Calculated properties

When the pyrazine-bridged coordination polymer [Zn(TiF₆)(C4H4N2)2] is calculated with PBE-D4, the largest free sphere diameter Df is 3.47 Å, the BE of CO₂ is 53.0 kJ mol⁻¹, the BE of C₂H₂ is 54.7 kJ mol⁻¹ and the xenon binding strength is 33.7 kJ mol⁻¹.